DFT results

Sc₂RhNi in P4/mmm was studied in r2SCAN+rVV10, where its unit cell volume (4 atoms) equals 63.69 Å³.
Within r2SCAN+U, Bi₇Mo₇O₃₀ in R3 is found to have a unit cell volume (hexagonal axes, Z = 3) of 1789 Å³.
Co₂TaO₄ in Imma was studied in GGA-PBE, where its unit cell volume equals 320.8 Å³ and its number of formula units Z equals 4.
Within GGA-PBEsol, CaGeO₃ in R-3c is found to have a unit cell volume (hexagonal axes, 30 atoms) of 425.0 Å³.
Y3Th in Pm-3m was studied in r²SCAN, where its unit cell volume equals 130.8 Å³ and its number of atoms in the cell equals 4.
Within r²SCAN, ZnAs₂ in I4₁22 is found to have a unit cell volume of 257.5 Å³ and a number of atoms in the cell of 12.
Within LDA, NiPd₂Co in I4/mmm is found to have a unit cell volume of 98.07 Å³ and a number of atoms in the cell of 8.
Within GGA-PBEsol, Lu₂TeS in P6₃/mmc is found to have a unit cell volume of 176.3 Å³, a number of formula units Z of 2 and a volume per atom of 22.04 Å³.
Within r2SCAN+U, KNi₂AlO₆ in P-31m is found to have a unit cell volume (Z = 1) of 130.0 Å³.
Within LDA, BaPbBiTaO₆ in Cm is found to have a unit cell volume (Z = 2) of 297.5 Å³ and a volume per atom of 14.87 Å³.
Pb₂ZnO₂Cl₂ in C2/m was studied in rev-vdW-DF2, where its unit cell volume (Z = 2) equals 282.3 Å³ and its volume per atom equals 20.16 Å³.
Within GGA-PBEsol, Pb₃S₂Se in P-3m1 is found to have a unit cell volume (Z = 1) of 158.7 Å³.
Within HSE, Eu2NiPdZn2Al4 in Amm2 is found to have a unit cell volume of 394.2 Å³, a number of atoms in the cell of 20 and a volume per atom of 19.71 Å³.
cubic Rb2TiF6 in Fm-3m was studied in r²SCAN, where its unit cell volume (36 atoms) equals 630.4 Å³ and its volume per atom equals 17.51 Å³.
CoFe in Cmmm was studied in SevenNet-0 (machine-learned potential) (remark: doubtful: it relaxed to a cell whose proportions differ from the given one's by over 8%), where its unit cell volume (Z = 2) equals 45.33 Å³ and its volume per atom equals 11.33 Å³.
Within r²SCAN, Sc₆IrRh₃Cu₂ in Cm is found to have a unit cell volume of 403.1 Å³ and a number of formula units Z of 2.
Within PET-OMAD-S (machine-learned potential), Ge₃Si in R3m is found to have a unit cell volume (hexagonal axes) of 263.6 Å³ and a number of atoms in the cell of 12.
Within r²SCAN, MnFeRuSn in I-4m2 is found to have a unit cell volume of 119.1 Å³ and a number of atoms in the cell of 8.
TaO₂ in I4₁/amd was studied in r2SCAN+rVV10, where its unit cell volume (12 atoms) equals 139.6 Å³ and its volume per atom equals 11.63 Å³.
Within optB86b-vdW, Rb₃As in P6₃/mmc is found to have a unit cell volume of 335.0 Å³ and a number of formula units Z of 2.
Within HSE, LaAl₂Si₂ in P-3m1 is found to have a unit cell volume of 108.2 Å³, a number of atoms in the cell of 5 and a volume per atom of 21.64 Å³.
Mg₃ZnO₄ in C2/m was studied in PET-OMat-S (machine-learned potential), where its unit cell volume equals 156.5 Å³ and its number of formula units Z equals 2.
BaFe₂P₂ in I4/mmm was studied in r²SCAN, where its unit cell volume equals 179.1 Å³ and its number of formula units Z equals 2.
Within optB86b-vdW, monoclinic GeAs in C2/m is found to have a unit cell volume (24 atoms) of 561.8 Å³ and a volume per atom of 23.41 Å³.
Pd₄Au₃Ga in I4/mmm was studied in r2SCAN+rVV10, where its unit cell volume equals 248.5 Å³, its number of atoms in the cell equals 16 and its volume per atom equals 15.53 Å³.
AuCu₄Ag₂In₂ in C2/m was studied in SOGGA, where its unit cell volume equals 272.0 Å³ and its number of atoms in the cell equals 18.
cubic Laves phase LaPt₂ was studied in HSE, where its unit cell volume (Z = 8) equals 475.2 Å³ and its volume per atom equals 19.80 Å³.
zinc-blende SiGe was studied in optB88-vdW, where its unit cell volume equals 176.8 Å³ and its number of atoms in the cell equals 8.
NaAuO₂ in Cmcm was studied in GGA-PBE, where its unit cell volume equals 259.0 Å³ and its number of formula units Z equals 4.
Within MACE-MPA-0 (machine-learned potential), Ni₃Cu₃Sn₂ in R-3m is found to have a unit cell volume (hexagonal axes, Z = 3) of 328.6 Å³ and a volume per atom of 13.69 Å³.
SrMn2SbAs in I4mm was studied in r²SCAN, where its unit cell volume (10 atoms) equals 240.9 Å³ and its volume per atom equals 24.09 Å³.
Cu₄Al in P2₁/m was studied in r²SCAN, where its unit cell volume equals 119.2 Å³ and its number of atoms in the cell equals 10.